Simulation summary

With r2SCAN+rVV10, we obtain for cadmium silicon phosphide (#92) a cell volume (Z = 4) of 352.3 Å³ and a volume per atom of 22.02 Å³.
Calculations on wurtzite indium arsenide with r2SCAN yield a cell volume V of 114.0 Å³, a number of formula units Z of 2 and a volume per atom of 28.50 Å³.
Calculations on C4H20B4Cl2N2O6 (#2) with r2SCAN+D3(BJ) yield a volume of the conventional unit cell (Z = 1) of 352.0 Å³.
Calculations on Os4Ta3Mg (#139) with r2SCAN yield a unit cell volume (16 atoms) of 249.0 Å³.
Calculations on Hg4PbZnS2Se4 (#8) with PBEsol yield a cell volume V of 665.0 Å³ and a number of formula units Z of 2.
With B1WC, we obtain for ZnIn2GeN4 (I-42m) a volume of the unit cell (16 atoms) of 210.3 Å³.
With r2SCAN, we obtain for silver tantalate (#148) a cell volume (hexagonal axes, 30 atoms) of 407.7 Å³.
Calculations on AuPdTi2 (#225) with HSE06 yield a cell volume V of 262.2 Å³ and a number of atoms in the cell of 16.
Calculations on Cd4As2I3 (#205) with LDA yield a unit-cell volume (72 atoms) of 2086 Å³ and a volume per atom of 28.97 Å³.
With r2SCAN+D4, we obtain for Sn4As3 (#166) a unit-cell volume (hexagonal axes) of 524.6 Å³ and a number of formula units Z of 3.
Calculations on hafnium tetrachloride (#13) with LDA yield a volume of the unit cell (10 atoms) of 246.3 Å³.
Calculations on Rh2NiHf3As3 (#156) with r2SCAN yield a volume of the unit cell (9 atoms) of 160.6 Å³.
Calculations on Ti2LaSrO5N (#7) with HSEsol yield a volume of the conventional unit cell (20 atoms) of 234.2 Å³ and a volume per atom of 11.71 Å³.
With MS1, we obtain for GaAlSc6N2 (#225) a cell volume V of 688.0 Å³ and a number of formula units Z of 4.
With PBEsol, we obtain for Hg4Sb (#166) a conventional cell volume (hexagonal axes, Z = 3) of 364.1 Å³ and a volume per atom of 24.27 Å³.
With PBEsol, we obtain for W2MoZr3Si3 (#38) a cell volume of 295.9 Å³ and a number of atoms in the cell of 18.
With PBEsol, we obtain for GaCuLaCa (#216) a unit cell volume of 376.7 Å³, a number of atoms in the cell of 16 and a volume per atom of 23.55 Å³.
Calculations on In2Ru8Sc5Hf (#10) with r2SCAN yield a cell volume of 261.9 Å³ and a number of formula units Z of 1.
Calculations on NbRuRhAl (I-4m2) with PBEsol yield a cell volume V (8 atoms) of 116.2 Å³ and a volume per atom of 14.52 Å³.
Calculations on V3P (#223) with r2SCAN+SOC yield a unit-cell volume of 97.26 Å³ and a number of formula units Z of 2.
Calculations on SnS (P-6m2) with PBEsol yield a cell volume V of 46.57 Å³ and a number of atoms in the cell of 2.
Calculations on Lu3O3(BO3) (C2/m) with PBE yield a conventional cell volume of 534.8 Å³ and a number of formula units Z of 4.
With HSE06+D3, we obtain for CuGe2P3 (#44) a volume of the conventional unit cell (Z = 2) of 222.0 Å³.
Calculations on B3AlN2As2 (#8) with TM yield a unit-cell volume of 173.7 Å³ and a number of formula units Z of 2.